{"formula": "MnFeSn", "sg": "Cmcm", "xc": "DFT-r2SCAN", "E_hull [meV/atom]": 130, "cohesive energy per atom [eV per atom]": 3.62, "density of states at the Fermi level [per eV per atom]": 0.45, "unenhanced Sommerfeld coefficient γ [mJ/(mol K²)]": 3.21, "density ρ [g cm⁻³]": 7.95, "formation energy with SOC [eV per atom]": 0.097}
{"formula": "amorphous C53Si31O10H6 at 2.655 g/cm³", "xc": "r2SCAN+rVV10", "remark": "a learned potential made the glass", "vibrational entropy at room temperature [k_B per atom]": 1.137, "phonon zero-point energy [meV/atom]": 129}
{"formula": "NiLiZn₅", "sg": "P4/mmm", "xc": "PBEsol+DMFT", "coefficient of the T-linear term in the electronic heat capacity [mJ/(mol K²)]": 6.979}
{"formula": "V4WC4P", "sg": "R-3m", "xc": "PBEsol+DMFT", "coefficient of the T-linear term in the electronic heat capacity [mJ/(mol K²)]": 21.44}
{"formula": "chromous chloride (CrCl₂)", "sg": "Pnnm", "xc": "r2SCAN+U", "isochoric heat capacity CV at T = 50 K [J/(mol K)]": 24.9, "isochoric heat capacity CV at T = 100 K [J/(mol K)]": 45.9, "isochoric heat capacity CV at T = 200 K [J/(mol K)]": 63.9, "isochoric heat capacity CV at T = 298 K [J/(mol K)]": 69.3, "isochoric heat capacity CV at T = 600 K [J/(mol K)]": 73.5, "isochoric heat capacity CV at T = 1000 K [J/(mol K)]": 74.4, "lab value": "heat capacity = 71.2 J/(mol K) (298 K)"}
{"formula": "delta′-niobium mononitride (NbN)", "sg": "P6₃/mmc", "case": "+1.5% uniaxial strain along [11-20]", "xc": "PBEsol+DMFT", "coefficient of the T-linear term in the electronic heat capacity [mJ/(mol K²)]": 1.056, "lab value": "unstrained NbN (phase not stated): Sommerfeld coefficient = 2.6 mJ/(mol K²) (low-temperature specific heat)"}
{"formula": "Y₃Mg₂AgAu₃", "sg": "Amm2", "xc": "DFT-r2SCAN", "E_hull [meV/atom]": 0.0, "cohesive energy per atom [eV per atom]": 3.93, "density of states at the Fermi level [per eV per atom]": 0.72, "unenhanced Sommerfeld coefficient γ [mJ/(mol K²)]": 15.30, "density ρ [g cm⁻³]": 8.43, "formation energy with SOC [eV per atom]": -0.749}
{"formula": "HfTi₇N₈", "sg": "Fm-3m", "xc": "DFT-r2SCAN", "isochoric heat capacity CV at T = 50 K [J/(mol K)]": 22, "isochoric heat capacity CV at T = 100 K [J/(mol K)]": 99, "isochoric heat capacity CV at T = 200 K [J/(mol K)]": 227, "isochoric heat capacity CV at T = 298 K [J/(mol K)]": 298, "isochoric heat capacity CV at T = 600 K [J/(mol K)]": 368, "isochoric heat capacity CV at T = 1000 K [J/(mol K)]": 387}
{"formula": "SrRu₂Ga₂C", "sg": "P4/mmm", "xc": "DFT-r2SCAN", "E_hull [meV/atom]": 0.0, "cohesive energy per atom [eV per atom]": 4.97, "density of states at the Fermi level [per eV per atom]": 0.23, "unenhanced Sommerfeld coefficient γ [mJ/(mol K²)]": 3.24, "density ρ [g cm⁻³]": 7.56}
{"formula": "BaMg₃Sn₂", "sg": "C2/m", "xc": "DFT-r2SCAN", "vibrational entropy S_vib at T = 50 K [J/(mol K)]": 34.8, "vibrational entropy S_vib at T = 100 K [J/(mol K)]": 93.0, "vibrational entropy S_vib at T = 200 K [J/(mol K)]": 178.2, "vibrational entropy S_vib at T = 298 K [J/(mol K)]": 234.0, "vibrational entropy S_vib at T = 600 K [J/(mol K)]": 336.0, "vibrational entropy S_vib at T = 1000 K [J/(mol K)]": 411.6}
{"formula": "Mg2PdGa6", "sg": "C2/m", "xc": "DFT-r2SCAN", "E_hull [meV/atom]": 57, "cohesive energy per atom [eV per atom]": 2.94, "density of states at the Fermi level [per eV per atom]": 0.30, "unenhanced Sommerfeld coefficient γ [mJ/(mol K²)]": 6.30, "density ρ [g cm⁻³]": 6.03}
{"formula": "V₂MnFeIr₂Al₂", "sg": "P-4m2", "xc": "DFT-r2SCAN", "E_hull [meV/atom]": 49, "cohesive energy per atom [eV per atom]": 5.41, "density of states at the Fermi level [per eV per atom]": 0.23, "unenhanced Sommerfeld coefficient γ [mJ/(mol K²)]": 4.40, "density ρ [g cm⁻³]": 10.53, "formation energy with SOC [eV per atom]": -0.573}
{"formula": "caesium triborate (CsB₃O₅)", "sg": "P2₁2₁2₁", "xc": "DFT-r2SCAN", "isochoric heat capacity CV at T = 50 K [J/(mol K)]": 34.2, "isochoric heat capacity CV at T = 100 K [J/(mol K)]": 56.7, "isochoric heat capacity CV at T = 200 K [J/(mol K)]": 91.8, "isochoric heat capacity CV at T = 298 K [J/(mol K)]": 122.4, "isochoric heat capacity CV at T = 600 K [J/(mol K)]": 178.2, "isochoric heat capacity CV at T = 1000 K [J/(mol K)]": 204.3}
{"formula": "Y2Pd2Zn3", "sg": "C2/m", "xc": "DFT-r2SCAN", "E_hull [meV/atom]": 20, "cohesive energy per atom [eV per atom]": 3.66, "density of states at the Fermi level [per eV per atom]": 0.47, "unenhanced Sommerfeld coefficient γ [mJ/(mol K²)]": 7.70, "density ρ [g cm⁻³]": 7.43}
{"formula": "arsenic oxide trifluoride (AsOF₃)", "sg": "P1", "xc": "r2SCAN+rVV10", "isochoric heat capacity CV at T = 50 K [J/(mol K)]": 21.0, "isochoric heat capacity CV at T = 100 K [J/(mol K)]": 43.0, "isochoric heat capacity CV at T = 200 K [J/(mol K)]": 73.5, "isochoric heat capacity CV at T = 298 K [J/(mol K)]": 91.5, "isochoric heat capacity CV at T = 600 K [J/(mol K)]": 113.5, "isochoric heat capacity CV at T = 1000 K [J/(mol K)]": 120.5}
{"formula": "Fe₆IrPtAl₈", "sg": "I4/mmm", "xc": "PBEsol+DMFT", "coefficient of the T-linear term in the electronic heat capacity [mJ/(mol K²)]": 70.18}
{"formula": "SrPt₂Ge₂", "sg": "I4/mmm", "xc": "DFT-r2SCAN", "E_hull [meV/atom]": 33, "cohesive energy per atom [eV per atom]": 5.01, "density of states at the Fermi level [per eV per atom]": 0.47, "unenhanced Sommerfeld coefficient γ [mJ/(mol K²)]": 5.50, "density ρ [g cm⁻³]": 10.41, "formation energy with SOC [eV per atom]": -0.802}
{"formula": "Sc₆Rh₅Zn", "sg": "Immm", "xc": "DFT-r2SCAN", "E_hull [meV/atom]": 24, "cohesive energy per atom [eV per atom]": 5.34, "density of states at the Fermi level [per eV per atom]": 0.49, "unenhanced Sommerfeld coefficient γ [mJ/(mol K²)]": 13.9, "density ρ [g cm⁻³]": 6.98}
{"formula": "Al₂SiTe", "sg": "I-42d", "xc": "r2SCAN, harmonic", "high-to-low edge ratio of the lowest-lying vibrational band gap at the r2SCAN level (1 if no gap opens)": 1.04, "E_ZPE (r2SCAN) [meV/atom]": 43.3, "phonon entropy at 298 K calculated with r2SCAN [J/(mol K)]": 114.0}
{"formula": "LiBa₃Tc₂O₉", "sg": "P-3m1", "xc": "DFT-r2SCAN", "E_hull [meV/atom]": 0.0, "cohesive energy per atom [eV per atom]": 5.47, "density of states at the Fermi level [per eV per atom]": 0.22, "unenhanced Sommerfeld coefficient γ [mJ/(mol K²)]": 7.8, "density ρ [g cm⁻³]": 6.36}
{"formula": "V₄GeC₂", "sg": "Cmcm", "xc": "DFT-r2SCAN", "E_hull [meV/atom]": 35, "cohesive energy per atom [eV per atom]": 5.95, "density of states at the Fermi level [per eV per atom]": 0.59, "unenhanced Sommerfeld coefficient γ [mJ/(mol K²)]": 9.73, "density ρ [g cm⁻³]": 6.39}
{"formula": "Rh₂ZnPdBi₈", "sg": "I4/mmm", "xc": "PBEsol+DMFT", "coefficient of the T-linear term in the electronic heat capacity [mJ/(mol K²)]": 12.31}
{"formula": "Fe₃Pt", "sg": "Pmmn", "xc": "PBEsol+DMFT", "coefficient of the T-linear term in the electronic heat capacity [mJ/(mol K²)]": 40.20}
{"formula": "amorphous As10Se60S30", "xc": "r2SCAN+rVV10", "remark": "a learned potential made the glass", "vibrational entropy at room temperature [k_B per atom]": 4.90, "phonon zero-point energy [meV/atom]": 30.1}
{"formula": "TaSi", "sg": "P2₁3", "xc": "DFT-PBEsol", "frequency of the lowest Γ-point optical mode (negative values denote imaginary frequencies) [1/cm]": 115.4, "coefficient of linear expansion at room temperature averaged over the three principal axes [10⁻⁶/K]": 5.804, "Grüneisen parameter at room temperature": 1.489, "constant-pressure heat capacity at room temperature [J/(mol K)]": 45.52, "entropy S at T = 298.15 K [J/(mol K)]": 55.92}
{"formula": "RuGeO₄", "sg": "Cmmm", "case": "on the lattice of RuWO4", "xc": "PBEsol+DMFT", "coefficient of the T-linear term in the electronic heat capacity [mJ/(mol K²)]": 67.44}
{"formula": "CrCu₃Se₄", "sg": "P-43m", "xc": "PBEsol+DMFT", "remark": "doubtful: differences from other cells or methods may come from unequal k-meshes, smearings or other settings", "coefficient of the T-linear term in the electronic heat capacity [mJ/(mol K²)]": 62.128}
{"formula": "GeP2S6", "sg": "R3", "xc": "a learned potential, harmonic, on a structure that the potential relaxed and DFT didn't", "upper edge divided by lower edge of the lowest-frequency gap in the phonon spectrum computed with a machine-learning force field (1 without a gap)": 1.07, "zero-point vibrational energy (ZPVE) from a machine-learning interatomic potential [meV/atom]": 52.1, "vibrational entropy at 298 K from a machine-learning potential [J/(mol K)]": 222.3}
{"formula": "BaNiIn₂", "sg": "Cmcm", "xc": "DFT-r2SCAN", "E_hull [meV/atom]": 93, "cohesive energy per atom [eV per atom]": 3.27, "density of states at the Fermi level [per eV per atom]": 0.53, "unenhanced Sommerfeld coefficient γ [mJ/(mol K²)]": 4.96, "density ρ [g cm⁻³]": 6.82}
{"formula": "Fe₃CoB₄", "sg": "Pm", "xc": "DFT-r2SCAN", "E_hull [meV/atom]": 30, "cohesive energy per atom [eV per atom]": 5.68, "density of states at the Fermi level [per eV per atom]": 0.41, "unenhanced Sommerfeld coefficient γ [mJ/(mol K²)]": 7.68, "density ρ [g cm⁻³]": 7.03}
{"formula": "a-Si₀.₇₄Ba₀.₁₅B₀.₁₁O₁.₇₉", "xc": "r2SCAN+rVV10", "remark": "a learned potential made the glass", "vibrational entropy at room temperature [k_B per atom]": 1.94, "phonon zero-point energy [meV/atom]": 100}
{"formula": "Zr4CN", "sg": "Imma", "xc": "DFT-r2SCAN", "E_hull [meV/atom]": 42, "cohesive energy per atom [eV per atom]": 6.89, "density of states at the Fermi level [per eV per atom]": 0.41, "unenhanced Sommerfeld coefficient γ [mJ/(mol K²)]": 5.76, "density ρ [g cm⁻³]": 6.43}